Calculated properties

tetragonal RhIr8 [I4/mmm] / DFT (r2SCAN) / elastic shear modulus: 232 GPa / tensile modulus: 576 GPa
cubic HfZrMoCu [F-43m], on the lattice of HfZrMoIr / hybrid DFT (HSE06) / frequency of the lowest Γ-point optical mode (negative values denote imaginary frequencies): 153.7 cm-1
monoclinic K2PbSnGeS4 [Cm] / PET-MAD-S 1.6 (machine-learned potential) / shear modulus (VRH average): 11.24 GPa / polycrystalline Young's modulus (Hill): 29.46 GPa / polycrystalline Poisson's ratio ν (Hill average): 0.310 / v_L (polycrystal): 3.153 km s⁻¹ / speed of sound (shear waves, polycrystal): 1.654 km s⁻¹ / Debye temperature from elastic constants: 183.2 K
TlCrPuO6 [P-31c] / DFT (r2SCAN) / N_V (300 K): 2e+20 cm⁻³ / valence-band separation E_v1 − E_v2 within the VBM spin channel: 0.00 eV / E_VBM − E_VBM(opposite spin): 1.41 eV